Calculated properties

DFT-PBEsol gives TiMoPdSi3 (space group #38) a unit-cell volume (12 atoms) of 176.1 Å³. DFT-PBE gives Sn2S3Te (space group #44) a unit-cell volume (24 atoms) of 649.2 Å³ and a volume per atom of 27.05 Å³.